DFT results

[DFT (r2SCAN)] orthorhombic Ir₂Zr₇Te₂ (No. 44): average net Bader charge per Zr atom = 1.24 e, average net Bader charge per Ir atom = -2.84 e, average net Bader charge per Te atom = -1.51 e
[r²SCAN+rVV10] Rb2NpSnSe4 (P2/m): average net Bader charge per Rb atom = 0.79 e, average net Bader charge per Np atom = 1.89 e, average net Bader charge per Sn atom = 0.98 e, average net Bader charge per Se atom = -1.11 e
[r²SCAN+U] Mn2FeTa6O18 (C2/m): average net Bader charge per Mn atom = 1.60 e, average net Bader charge per Fe atom = 1.54 e, average net Bader charge per Ta atom = 3.06 e, average net Bader charge per O atom = -1.28 e
[DFT (r2SCAN)] orthorhombic Zn₃Ba₃Si₂ (No. 63): average net Bader charge per Ba atom = 1.18 e, average net Bader charge per Zn atom = -0.41 e, average net Bader charge per Si atom = -1.15 e
[DFT (r2SCAN)] cubic Al₂PtFe (No. 225): average net Bader charge per Fe atom = -0.78 e, average net Bader charge per Pt atom = -3.29 e, average net Bader charge per Al atom = 2.04 e
[DFT (r2SCAN)] cubic TaMnCu₆Se₈ (No. 216): average net Bader charge per Cu atom = 0.40 e, average net Bader charge per Mn atom = 0.98 e, average net Bader charge per Ta atom = 1.68 e, average net Bader charge per Se atom = -0.63 e
[r²SCAN+rVV10] triclinic C₁₄H₁₄CoN₂O₄ (No. 2): average net Bader charge per N atom = -1.32 e, average net Bader charge per H atom = 0.07 e, average net Bader charge per Co atom = 1.42 e, average net Bader charge per C atom = 0.38 e, average net Bader charge per O atom = -1.27 e
[r²SCAN+U] rhombohedral WNi₂ZnO₆ (No. 146): average net Bader charge per Zn atom = 1.39 e, average net Bader charge per Ni atom = 1.35 e, average net Bader charge per W atom = 3.18 e, average net Bader charge per O atom = -1.21 e
[DFT (r2SCAN)] La8Ru3Rh (Cm): average net Bader charge per La atom = 0.89 e, average net Bader charge per Ru atom = -1.78 e, average net Bader charge per Rh atom = -1.80 e
[DFT (r2SCAN)] tetragonal Al₈NiSc₂ (No. 123): average net Bader charge per Sc atom = 1.28 e, average net Bader charge per Ni atom = -3.71 e, average net Bader charge per Al atom = 0.14 e
[DFT (r2SCAN)] MgNi2Sn2 (Pmmn): average net Bader charge per Mg atom = 1.59 e, average net Bader charge per Ni atom = -0.78 e, average net Bader charge per Sn atom = -0.02 e
[DFT (r2SCAN)] orthorhombic IrDySi (No. 62): average net Bader charge per Dy atom = 1.59 e, average net Bader charge per Ir atom = -1.72 e, average net Bader charge per Si atom = 0.13 e
[DFT (r2SCAN)] monoclinic Al₁₂GaMg₁₆ (No. 8): average net Bader charge per Mg atom = 1.39 e, average net Bader charge per Ga atom = -1.68 e, average net Bader charge per Al atom = -1.71 e
[DFT (r2SCAN)] monoclinic ScNiLaS₃ (No. 11): average net Bader charge per La atom = 1.79 e, average net Bader charge per Ni atom = 0.22 e, average net Bader charge per Sc atom = 1.78 e, average net Bader charge per S atom = -1.27 e
[r²SCAN+rVV10] C6H4HgN4S2 (C2/c): average net Bader charge per Hg atom = 0.91 e, average net Bader charge per C atom = 0.56 e, average net Bader charge per N atom = -1.31 e, average net Bader charge per H atom = 0.12 e, average net Bader charge per S atom = 0.25 e
[r²SCAN+rVV10] cubic TaAg₃S₄ (No. 215): average net Bader charge per Ag atom = 0.40 e, average net Bader charge per Ta atom = 1.95 e, average net Bader charge per S atom = -0.78 e